KNp2Cl8 [P-1] by r2SCAN+U -> DOS-weighted average of E − EF over occupied Cl 3p states -2.74 eV
ordered ZnSe0.8S0.2 [R3m, no. 160], Al_Zn defect, Wyckoff position 3a (0, 0, 0.2) by r2SCAN with HSE06 band edges -> trap level Et − Ev (0/+1) 2.43 eV, trap depth Ec − Et (0/+1) 0.02 eV
BeZn2MgO4 [I-42m, no. 121], (101) surface, outermost layer a half-occupied layer of Be, subsurface O by r2SCAN -> surface energy 1.78 J/m2
RuBi2AgO8 [Cmmm, no. 65], calculated at 600 K by r2SCAN (remark: metallic, and in good metals electrons carry most of the heat; the lattice part leaves out scattering by electrons, so may be too high) -> lattice thermal conductivity along the a axis within a single 100 nm grain 3.5 W m-1 K-1, b-axis lattice thermal conductivity of a single 100 nm grain 2.7 W m-1 K-1, κL along c in a single 100 nm grain 3.0 W m-1 K-1